Computed values

Within Eliashberg theory (on r²SCAN's linear response, with PBEsol's spin-orbit correction), η-AuSn4 in Ccce is found to have an electronic heat capacity coefficient calculated with r2SCAN, after any correction for spin-orbit interaction of 9.05 mJ/(mol K²), an anisotropic Eliashberg Tc with the r2SCAN functional (incl. SOC correction, if any) of 3.0 K, an electron-phonon coupling strength from r²SCAN with any correction for spin-orbit interaction of 0.80, an isotropic Eliashberg T<sub>c</sub> (r2SCAN, SOC-corrected where applicable) of 2.9 K, a relative spread of the superconducting gap over the Fermi surface (r2SCAN, with any SOC correction) of 24 % and a clean-limit London penetration depth (r2SCAN, with any spin-orbit correction) of 52 nm. BaMg3Au in Pm-3m was studied in r2SCAN, where its mean Bader basin volume V<sub>Bader</sub> of Ba equals 34.6 Å^3, its mean Bader basin volume V<sub>Bader</sub> of Mg equals 13.4 Å^3 and its mean Bader basin volume V<sub>Bader</sub> of Au equals 68.3 Å^3. hexagonal Li<sub>3</sub>La<sub>3</sub>InSi<sub>2</sub> in P-62m, No. 189 was studied in r2SCAN, where its worst-axis resistivity scaling figure of merit ρ<sub>0</sub> × λ equals 82.6 ×10⁻¹⁶ Ω m². Within r2SCAN, cubic IrBe in Pm-3m, No. 221 is found to have a B<sub>0</sub> of 271 GPa.